First-principles data

## ZnO in P63mc, electrons
r2SCAN+SOC results
Seebeck coefficient at 600 K (doping 1e+18 per cm³): -373 μV/K
Seebeck coefficient at 600 K (doping 1e+19 per cm³): -187 μV/K
Seebeck coefficient at 600 K (doping 1e+20 per cm³): -65 μV/K

## Mg3Si4O10(OH)2 in P-1, holes
HSE06+SOC results
remark: The holes are so heavy that they may hop rather than move in bands, which the calculation assumes
Seebeck coefficient at 600 K (doping 1e+18 per cm³): 833 μV/K
Seebeck coefficient at 600 K (doping 1e+19 per cm³): 635 μV/K
Seebeck coefficient at 600 K (doping 1e+20 per cm³): 437 μV/K
Seebeck coefficient at 600 K (doping 1e+21 per cm³): 241 μV/K

## As2SeS2 in P21/c, n-type conduction
r2SCAN+SOC results
Seebeck coefficient at 600 K (doping 1e+18 per cm³): -540 μV/K
Seebeck coefficient at 600 K (doping 1e+19 per cm³): -344 μV/K
Seebeck coefficient at 600 K (doping 1e+20 per cm³): -160 μV/K

## BeZnTe2 in Pmn21, n-type conduction
r2SCAN+SOC results
Seebeck coefficient at 600 K (doping 1e+18 per cm³): -577 μV/K
Seebeck coefficient at 600 K (doping 1e+19 per cm³): -382 μV/K
Seebeck coefficient at 600 K (doping 1e+20 per cm³): -210 μV/K
Seebeck coefficient at 600 K (doping 1e+21 per cm³): -102 μV/K

## Pd2As in Cmc21, n-type conduction
r2SCAN+SOC results
remark: The undoped crystal's own electrons and holes change the coefficient by 10 μV/K or more up to 10²¹ per cm³ at 300 K, up to 10²¹ at 600 K and up to 10²¹ at 900 K, and the second set's often at heavier doping and lower temperature too. Those values hang on the overlap, and on giving electrons and holes the same relaxation time. r2SCAN can close a real gap. HSE06 gives these bands no gap
Seebeck coefficient at 600 K (doping 1e+18 per cm³): -4 μV/K
Seebeck coefficient at 600 K (doping 1e+19 per cm³): -4 μV/K
Seebeck coefficient at 600 K (doping 1e+20 per cm³): -4 μV/K
Seebeck coefficient at 600 K (doping 1e+21 per cm³): -6 μV/K

## ordered GeTe0.5Se0.5 in Pmc21, n-type conduction
r2SCAN+SOC results
remark: The undoped crystal's own electrons and holes change the coefficient by 10 μV/K or more up to 10¹⁹ per cm³ at 600 K and up to 10²⁰ at 900 K, and the second set's often at heavier doping and lower temperature too. Those values, of which some even have their sign reversed, hang on the gap, and on giving electrons and holes the same relaxation time. r2SCAN usually makes a gap too narrow. HSE06 gives these bands a gap of 0.36 eV
Seebeck coefficient at 600 K (doping 1e+19 per cm³): -236 μV/K
Seebeck coefficient at 600 K (doping 1e+20 per cm³): -171 μV/K
Seebeck coefficient at 600 K (doping 1e+21 per cm³): -68 μV/K

## Sc2Sr3O6 in I4/mmm, n-type conduction
HSE06+SOC results
Seebeck coefficient at 600 K (doping 1e+18 per cm³): -620 μV/K
Seebeck coefficient at 600 K (doping 1e+19 per cm³): -422 μV/K
Seebeck coefficient at 600 K (doping 1e+20 per cm³): -224 μV/K
Seebeck coefficient at 600 K (doping 1e+21 per cm³): -51 μV/K

## BaTeO4 in P21/c, n-type conduction
r2SCAN+SOC results
Seebeck coefficient at 600 K (doping 1e+18 per cm³): -517 μV/K
Seebeck coefficient at 600 K (doping 1e+19 per cm³): -321 μV/K
Seebeck coefficient at 600 K (doping 1e+20 per cm³): -142 μV/K
Seebeck coefficient at 600 K (doping 1e+21 per cm³): -37 μV/K

## CdZn7Se8 in F-43m, electrons
HSE06+SOC results
Seebeck coefficient at 600 K (doping 1e+18 per cm³): -328 μV/K
Seebeck coefficient at 600 K (doping 1e+19 per cm³): -149 μV/K
Seebeck coefficient at 600 K (doping 1e+20 per cm³): -44 μV/K

## ordered Bi2Se2.5S0.5 in C2/m, n-type conduction
r2SCAN+SOC results
remark: The undoped crystal's own electrons and holes change the coefficient by 10 μV/K or more up to 10¹⁹ per cm³ at 300 K, up to 10²⁰ at 600 K and up to 10²⁰ at 900 K, and the second set's often at heavier doping and lower temperature too. Those values hang on the overlap, and on giving electrons and holes the same relaxation time. r2SCAN can close a real gap. HSE06 gives these bands a gap of 0.07 eV
Seebeck coefficient at 600 K (doping 1e+18 per cm³): -65 μV/K
Seebeck coefficient at 600 K (doping 1e+19 per cm³): -70 μV/K
Seebeck coefficient at 600 K (doping 1e+20 per cm³): -94 μV/K
Seebeck coefficient at 600 K (doping 1e+21 per cm³): -39 μV/K

## C12H12F4O8Zn in P-1, holes
HSE06+SOC results
remark: The holes are so heavy that they may hop rather than move in bands, which the calculation assumes
Seebeck coefficient at 600 K (doping 1e+18 per cm³): 741 μV/K
Seebeck coefficient at 600 K (doping 1e+19 per cm³): 543 μV/K
Seebeck coefficient at 600 K (doping 1e+20 per cm³): 344 μV/K
Seebeck coefficient at 600 K (doping 1e+21 per cm³): 132 μV/K

## SrBa3Ge2O8 in P-3m1, holes in the valence band
r2SCAN+SOC results
remark: The holes are so heavy that they may hop rather than move in bands, which the calculation assumes
Seebeck coefficient at 600 K (doping 1e+18 per cm³): 851 μV/K
Seebeck coefficient at 600 K (doping 1e+19 per cm³): 652 μV/K
Seebeck coefficient at 600 K (doping 1e+20 per cm³): 455 μV/K
Seebeck coefficient at 600 K (doping 1e+21 per cm³): 261 μV/K

## TiMgCu2Se4 in I-42m, n-type conduction
HSE06+SOC results
Seebeck coefficient at 600 K (doping 1e+18 per cm³): -658 μV/K
Seebeck coefficient at 600 K (doping 1e+19 per cm³): -461 μV/K
Seebeck coefficient at 600 K (doping 1e+20 per cm³): -274 μV/K
Seebeck coefficient at 600 K (doping 1e+21 per cm³): -128 μV/K

## InMgCuTe3 in Cm, holes in the valence band
HSE06+SOC results
Seebeck coefficient at 600 K (doping 1e+18 per cm³): 558 μV/K
Seebeck coefficient at 600 K (doping 1e+19 per cm³): 364 μV/K
Seebeck coefficient at 600 K (doping 1e+20 per cm³): 194 μV/K
Seebeck coefficient at 600 K (doping 1e+21 per cm³): 66 μV/K

## ordered CdTe0.2Se0.8 in P3m1, n-type conduction
HSE06+SOC results
Seebeck coefficient at 600 K (doping 1e+18 per cm³): -301 μV/K
Seebeck coefficient at 600 K (doping 1e+19 per cm³): -124 μV/K

## PdZnLa2O6 in P21/c, n-type conduction
r2SCAN+SOC results
Seebeck coefficient at 600 K (doping 1e+18 per cm³): -718 μV/K
Seebeck coefficient at 600 K (doping 1e+19 per cm³): -519 μV/K
Seebeck coefficient at 600 K (doping 1e+20 per cm³): -323 μV/K
Seebeck coefficient at 600 K (doping 1e+21 per cm³): -141 μV/K